r²SCAN+U run on NaCo3O6·2H2O (space group C2/m) finished: volume of the conventional unit cell (Z = 2) = 284.2 Å³
PBEsol run on Ta5Nb3Ru (space group Imm2) finished: unit cell volume (18 atoms) = 306.8 Å³
r²SCAN+U run on CrO6V4 (space group P1) finished: volume of the unit cell (11 atoms) = 111.8 Å³, volume per atom = 10.16 Å³
r²SCAN+rVV10 run on Ca8O9 (space group Immm) finished: unit cell volume = 462.7 Å³, number of formula units Z = 2, volume per atom = 13.61 Å³
r2SCAN run on YZn2 (space group P-62m) finished: cell volume V = 176.5 Å³, number of formula units Z = 3
PBE+D3(BJ) run on ordered AlSe0.25S0.75 (space group P3m1) finished: volume of the unit cell = 177.1 Å³, number of atoms in the cell = 8, volume per atom = 22.14 Å³
r2SCAN run on CaO6PtRa2 (space group Fm-3m) finished: unit cell volume = 607.6 Å³, number of atoms in the cell = 40
MACE-MPA-0+D3(BJ) (machine-learned potential) run on GdAgOSe (space group I41md) finished: unit cell volume = 306.5 Å³, number of formula units Z = 4
PET-OMat-S (machine-learned potential) run on GaIn2LuO6 (space group P-6m2) finished: unit-cell volume (Z = 1) = 131.9 Å³, volume per atom = 13.19 Å³
r²SCAN+rVV10 run on AlCuP4Sn2 (space group I-42m) finished: unit cell volume = 349.3 Å³, number of formula units Z = 2
vdW-DF-cx run on EuGa2Se4 (space group Fddd) finished: unit cell volume = 5696 Å³, number of formula units Z = 32
PBE run on Mo2Ni3Sn (space group P63/mmc) finished: cell volume V (12 atoms) = 165.4 Å³, volume per atom = 13.78 Å³